DFT results

compound & symmetry & theory & result \\
\hline
Ca2 Mg1 Zn7 & P-4m2 & DFT-r2SCAN & magnitude of C$_Q$(Mg) 2.87 MHz; highest zero-field quadrupole resonance frequency of the Mg nuclei 0.860 MHz \\
Br4 Cs2 F2 Zr1 & C2/m & r²SCAN+rVV10 & magnitude of C$_Q$(Zr) 85.7 MHz; highest zero-field quadrupole resonance frequency of the Zr nuclei 25.7 MHz; V$_{zz}$(Br) 14.3 ×10²¹ V/m²; Br-site field-gradient asymmetry parameter 0.45; magnitude of C$_Q$(Br) 107 MHz; highest zero-field quadrupole resonance frequency of the Br nuclei 55.2 MHz \\